1. Zn5SSe3Te in Imm2: DFT (PBEsol) volume of the unit cell 455.7 Å³, number of formula units Z 2, volume per atom 22.78 Å³
2. Ba4YO5 in I4: r2SCAN meta-GGA volume of the unit cell 392.6 Å³, number of formula units Z 2
3. Sb$_2$ScAlO$_6$ in C2/m, No. 12: DFT (PBEsol) volume of the unit cell (20 atoms) 248.4 Å³
4. PbO$_2$ in C2/m, No. 12: AM05 volume of the unit cell (18 atoms) 272.3 Å³, volume per atom 15.13 Å³
5. Cd$_4$S$_2$SeTe in Pm, No. 6: DFT (PBEsol) volume of the unit cell (8 atoms) 222.8 Å³
6. Cd$_2$P$_2$O$_7$ in C2/m, No. 12: r2SCAN meta-GGA volume of the unit cell 274.6 Å³, number of atoms in the cell 22, volume per atom 12.48 Å³
7. Pr$_6$Fe$_{13}$Cu in I4/mcm, No. 140: r2SCAN meta-GGA volume of the unit cell (80 atoms) 1515 Å³, volume per atom 18.94 Å³
8. NbMo8 in I4/mmm: HSEsol volume of the unit cell 276.4 Å³, number of atoms in the cell 18
9. Rb2TlKH4 in Cmmm: r2SCAN+D3(BJ)-ATM+SOC volume of the unit cell (16 atoms) 368.1 Å³, volume per atom 23.01 Å³
10. Mg$_2$SnSiO$_6$ in Cc, No. 9: SevenNet-l3i5 (machine-learned potential) volume of the unit cell 464.4 Å³, number of formula units Z 4
11. Bi$_2$Te$_3$ in R3m, No. 160: r2SCAN+D3(BJ) volume of the unit cell (hexagonal axes) 530.6 Å³, number of formula units Z 3
12. TaNb$_2$Te$_5$ in C222$_1$, No. 20: r2SCAN+rVV10 volume of the unit cell (64 atoms) 1667 Å³